First-principles data

Q: What does r2SCAN give for Lu7Bi8HfO32 (I4)?
A: The cell volume is 1204 Å³, the number of atoms in the cell is 96 and the volume per atom is 12.54 Å³.

Q: What does mBEEF give for SbGa2NAs2 (Imm2)?
A: The unit cell volume (12 atoms) is 250.0 Å³.

Q: What does PBE give for TaFeP (Pnma)?
A: The unit cell volume is 152.3 Å³ and the number of formula units Z is 4.

Q: What does r2SCAN give for TaWV4 (Cmmm)?
A: The unit cell volume is 173.4 Å³ and the number of atoms in the cell is 12.

Task: estimate the PBE result for Fe2NiP (I-4).
Answer: unit cell volume (Z = 8) 360.6 Å³

Task: estimate the r2SCAN result for Sc3AsS2 (Immm).
Answer: volume of the unit cell 223.8 Å³ and number of formula units Z 2

Task: estimate the r2SCAN+rVV10 result for Ba2BiInSe5 (Cmc21).
Answer: conventional cell volume 1096 Å³ and number of formula units Z 4

Q: What does r2SCAN give for IrPd3 (Pm-3m)?
A: The cell volume V (4 atoms) is 58.86 Å³ and the volume per atom is 14.72 Å³.

Task: estimate the r2SCAN result for Rh2CuTi3 (Cmmm).
Answer: volume of the unit cell (Z = 2) 174.8 Å³

Q: What does HSE06+D3 give for Ga2GeTe (I-42d)?
A: The unit cell volume (Z = 4) is 409.4 Å³.

Task: estimate the r2SCAN+rVV10 result for scheelite lutetium orthovanadate.
Answer: unit-cell volume (24 atoms) 268.7 Å³ and volume per atom 11.19 Å³

Q: What does PBEsol give for PtPdSi2 (P2_1/m)?
A: The unit cell volume is 117.8 Å³ and the number of atoms in the cell is 8.